According to DFT (r2SCAN), Ca2SbBr (space group Fm-3m) has a unit cell volume (Z = 4) of 454.7 Å³.
At the DFT (r2SCAN) level, AlFe3Mg2 (space group R-3m) shows a unit cell volume (hexagonal axes) of 272.5 Å³, a number of atoms in the cell of 18 and a volume per atom of 15.14 Å³.
At the DFT (r2SCAN) level, Na2O4ScY (space group I-4m2) shows a unit cell volume of 197.9 Å³ and a number of formula units Z of 2.
According to DFT (r2SCAN), GeSb4SnTe8 (space group P2/m) has a unit cell volume (14 atoms) of 430.3 Å³.
According to r2SCANh, hexagonal diamond Si (space group P63/mmc) has a unit cell volume (4 atoms) of 80.32 Å³.
At the vdW-DF level, AlBaCoZn (space group R3m) shows a unit cell volume (hexagonal axes, 12 atoms) of 283.4 Å³ and a volume per atom of 23.61 Å³.
According to DFT-PBEsol, CaZnGe (space group P63/mmc) has a unit cell volume (Z = 2) of 125.8 Å³.
According to PET-OMAD-S+D3(BJ) (machine-learned potential), O5TiW (space group I4mm) has a unit cell volume of 240.9 Å³ and a number of formula units Z of 2.
At the DFT (r2SCAN) level, NaSeO4 (space group P-1) shows a unit cell volume (Z = 2) of 168.8 Å³.
According to DFT-PBE, B2CoMn (space group Amm2) has a unit cell volume (Z = 2) of 64.52 Å³.
According to DFT (LDA), bcc In has a unit cell volume of 50.60 Å³ and a number of atoms in the cell of 2.
According to DFT (r2SCAN), MgNiSi2 (space group C2221) has a unit cell volume of 232.0 Å³ and a number of formula units Z of 4.
According to DFT-PBEsol, MgAg6Sn (space group P4/mmm) has a unit cell volume of 140.2 Å³ and a number of atoms in the cell of 8.
According to DFT-PBE, Fe10LuMo2 (space group Immm) has a unit cell volume of 340.1 Å³, a number of atoms in the cell of 26 and a volume per atom of 13.08 Å³.
At the DFT-PBE level, Cd2OSe (space group R-3m) shows a unit cell volume (hexagonal axes, Z = 3) of 219.9 Å³.
At the PW91 level, spinel Al2HgS4 shows a unit cell volume of 1126 Å³ and a number of atoms in the cell of 56.
According to DFT-PBEsol, Si2Ta2Zr (space group P4/mbm) has a unit cell volume of 162.4 Å³ and a number of formula units Z of 2.
At the SevenNet-l3i5 (machine-learned potential) level, AlGa4N6Y (space group Cm) shows a unit cell volume of 299.7 Å³ and a number of formula units Z of 2.
At the DFT (r2SCAN) level, As4Ba2O2Ti3V (space group Cmmm) shows a unit cell volume of 478.1 Å³ and a number of formula units Z of 2.
According to HSE03, MgSe2 (space group C2/m) has a unit cell volume of 148.3 Å³ and a number of formula units Z of 2.
At the hybrid DFT (HSE06) level, MgSrZn (space group P4/nmm) shows a unit cell volume of 174.3 Å³, a number of formula units Z of 2 and a volume per atom of 29.04 Å³.
At the DFT (r2SCAN) level, P2Ru6Si (space group P-62m) shows a unit cell volume (Z = 1) of 119.3 Å³.
At the PBE+D3(BJ) level, rutile GeO2 (space group P42/mnm) shows a unit cell volume of 57.88 Å³ and a number of atoms in the cell of 6.
At the r2SCAN+rVV10 level, LaMnOTe (space group P21/m) shows a unit cell volume (Z = 2) of 166.2 Å³.
According to DFT-PBEsol, SSeTi3 (space group Cmcm) has a unit cell volume of 344.3 Å³ and a number of atoms in the cell of 20.
According to r2SCAN+rVV10, Mg2HgSe3 (space group Cmc21) has a unit cell volume of 647.3 Å³, a number of atoms in the cell of 24 and a volume per atom of 26.97 Å³.
At the DFT (r2SCAN) level, As2Ca3InN (space group Immm) shows a unit cell volume (Z = 2) of 308.4 Å³.
At the DFT (r2SCAN) level, distorted 1T-NbTe2 shows a unit cell volume (Z = 6) of 496.0 Å³ and a volume per atom of 27.55 Å³.
According to DFT (r2SCAN), Ge4La2Sc3 (space group P21/c) has a unit cell volume (Z = 2) of 413.3 Å³.
At the MACE-MPA-0 (machine-learned potential) level, Ir2LuTi2 (space group I4/mmm) shows a unit cell volume of 190.0 Å³ and a number of formula units Z of 2.
At the PET-OMat-S (machine-learned potential) level, ZrSSe (space group Imma) shows a unit cell volume of 606.0 Å³ and a number of atoms in the cell of 24.
At the DFT-PBEsol level, Cu2Ga2LaZr (space group P-6m2) shows a unit cell volume of 112.7 Å³ and a number of formula units Z of 1.